Calculated properties

Crystal & Space group & Functional & Remark & Result \\
\hline
Nb & - & r²SCAN & - & unit cell volume 36.02 Å³; number of atoms in the cell 2 \\
hexagonal Ta$_4$AlC$_3$ & P6$_3$/mmc, #194 & vdW-DF3-opt2 & - & unit cell volume (Z = 2) 204.2 Å³ \\
orthorhombic Nb$_3$MoRu$_2$ & Cmmm, #65 & r²SCAN & - & unit cell volume (Z = 2) 192.4 Å³ \\
B1 InN & - & GGA-PBEsol & - & unit cell volume (8 atoms) 99.94 Å³; volume per atom 12.49 Å³ \\
monoclinic In$_4$AlGa$_3$N$_7$As & Pm, #6 & GFN1-xTB (tight binding) & - & unit cell volume 252.3 Å³; number of atoms in the cell 16; volume per atom 15.77 Å³ \\
rhombohedral Ba$_2$Au$_3$ & R$\bar{3}$m, #166 & PET-OMAD-S (machine-learned potential) & - & unit cell volume (hexagonal axes, Z = 3) 460.9 Å³; volume per atom 30.72 Å³ \\
rhombohedral AuAg$_6$ & R$\bar{3}$m, #166 & OFR2 & - & unit cell volume (hexagonal axes, 21 atoms) 356.0 Å³ \\
Cu2ZnSiS2Te2 & C2 & vdW-DF-C09 & - & unit cell volume (Z = 2) 347.4 Å³ \\
trigonal ZnHfN$_2$ & P3m1, #156 & PET-OMAD-S (machine-learned potential) & - & unit cell volume (Z = 1) 47.36 Å³; volume per atom 11.84 Å³ \\
hexagonal Ho$_6$HfTa$_5$N$_{12}$ & P$\bar{6}$2m, #189 & r²SCAN & - & unit cell volume 289.0 Å³; number of formula units Z 1 \\
trigonal RbAgSiF$_6$ & P312, #149 & AM05 & - & unit cell volume (9 atoms) 162.6 Å³ \\
ZrMn2FeRh4Ga2 & C2/m & r²SCAN & - & unit cell volume 288.0 Å³; number of formula units Z 2; volume per atom 14.40 Å³ \\
orthorhombic LuCo$_2$PH & Cmcm, #63 & r²SCAN & - & unit cell volume (20 atoms) 224.6 Å³ \\
Fe3PdNi12 & P4/mmm & HISS & doubtful: the cell isn't fully relaxed & unit cell volume 189.0 Å³; number of formula units Z 1 \\
tetragonal Zn2HgBeTe4 & #82 & HSE & - & unit cell volume 456.7 Å³; number of formula units Z 2 \\
trigonal BiGeTe$_3$ & P$\bar{3}$1m, #162 & r²SCAN+rVV10 & - & unit cell volume (10 atoms) 340.4 Å³ \\
rhombohedral WTeO$_6$ & R$\bar{3}$, #148 & GGA-PBE & - & unit cell volume (hexagonal axes, 24 atoms) 306.8 Å³ \\
cubic ZrRhAs & F$\bar{4}$3m, #216 & r²SCAN & - & unit cell volume (12 atoms) 224.2 Å³ \\
tetragonal InAl$_4$N$_5$ & I4/m, #87 & MS0 & - & unit cell volume 184.0 Å³; number of formula units Z 2 \\
zinc blende SnGe & - & GGA-PBE & - & unit cell volume (8 atoms) 239.0 Å³ \\
monoclinic Ti$_2$V$_4$C$_5$ & P2/m, #10 & r²SCAN & - & unit cell volume (Z = 1) 109.9 Å³; volume per atom 9.990 Å³ \\
orthorhombic Te$_2$SO$_7$ & Pmn2$_1$, #31 & r²SCAN & - & unit cell volume 296.0 Å³; number of formula units Z 2 \\
tetragonal Pb$_2$FeNbO$_6$ & P4/mmm, #123 & GGA-PBE & - & unit cell volume (Z = 1) 130.4 Å³; volume per atom 13.04 Å³ \\
Ru3Rh & Imm2 & MACE-MPA-0 (machine-learned potential) & - & unit cell volume 111.2 Å³; number of atoms in the cell 8; volume per atom 13.89 Å³ \\